K2SnBi intermetallic [Pbcm] by r2SCAN+rVV10 => magnetic moment 0.00 μB/formula unit
sodium titanium vanadium oxide NaTi2V6O13 [P1] by PBE+U (remark: another spin order may be lower) => magnetic moment per formula unit 9.00 μB
CoCu3 intermetallic [Pmmn] by DFT (r2SCAN) (remark: not the ground state; doubtful: the cell isn't fully relaxed) => total magnetic moment 1.86 μB/formula unit
BaRuGe [P4/nmm] by DFT (r2SCAN) => net moment per formula unit 0.00 μB
FePd3 [P-3m1] by DFT (r2SCAN) => total spin moment 4.22 μB/formula unit
magnesium cobalt zinc oxide MgCoZn8O10 [P3m1] by DFT (r2SCAN) (remark: another spin order may be lower) => net moment 3.0 μB/formula unit
molybdenum dichloride dioxide [Cmc21] by r2SCAN+D4 => magnetic moment 0.00 μB per formula unit
GdNi2Ga2Al intermetallic [P6/mmm] by PBE+U (remark: another spin order may be lower) => magnetic moment 2.43 μB per formula unit
lead titanium oxide Pb5TiO8 [Cccm] by r2SCAN+rVV10 => net magnetic moment 0.00 μB per formula unit
PtGeF6 [Fm-3m] by DFT (r2SCAN) => magnetic moment 0.00 μB/formula unit
W10RuNi4 intermetallic [P42/mnm] by DFT (PBE) => magnetic moment 0.00 μB/formula unit
TiCrO2Cl2 [Pmm2] by HSEsol (remark: another spin order may be lower) => total magnetic moment per formula unit 4.00 μB
B3SeS4 [P21/m] by HSE06+D3 => net moment per formula unit 0.00 μB
Ac3NS3 [Pmmn] by DFT (r2SCAN) => net magnetic moment 0.00 μB per formula unit
zinc-blende silicon phosphide by DFT (r2SCAN) => magnetic moment per formula unit 0.00 μB
technetium arsenide Tc3As7 [Im-3m] by DFT (r2SCAN) => net magnetic moment per formula unit 0.00 μB
cesium manganese phosphide CsMn4P3 [P4/mmm] by DFT (r2SCAN) => net magnetic moment 0.00 μB/formula unit
TlC4N4H2 [C2/c] by DFT (r2SCAN) => magnetic moment 0.00 μB per formula unit
thorium uranium telluride Th2UTe6 [Immm] by DFT (PBE) => net magnetic moment 0.00 μB/formula unit
CuF [F-43m] by HSEsol => net moment per formula unit 0.00 μB
copper cadmium tin selenide [I-42m] by DFT (LDA) => magnetic moment per formula unit 0.00 μB
silver platinum fluoride AgPtF6 [P-1] by DFT (r2SCAN) => magnetic moment 1.00 μB per formula unit
Mg8Ir2MnCu intermetallic [P422] by MS-B86bl (remark: not the ground state) => magnetic moment 4.56 μB/formula unit
BaPb3Fe2Nb2O12 [P42nm] by r2SCAN+U => total spin moment 0.00 μB/formula unit